lutetium scandium indium fluoride LuSc3In2F14 [Imm2] by r2SCAN meta-GGA → optical transition energy (median) 8.971 eV, energy of mixing ΔE_mix (reference states: Sc2InF7 and Lu2InF7, both in space group Cmmm) 3.102 meV per atom
Sc2In2P3F3 [C2] by PBEsol0 → optical transition energy (median) 4.980 eV
vanadium cobalt nickel silicide VCoNiSi3 [R3m], [1-100] axis strained uniaxially by +2.25% by r2SCAN meta-GGA → optical transition energy (median) 2.564 eV, E_strain 5.663 meV per atom, tension-positive uniaxial stress 6.173 GPa
rubidium silver carbide RbAgC2 [P42/mmc], keeping the CsAgC2 lattice by r2SCAN meta-GGA → optical transition energy (median) 6.190 eV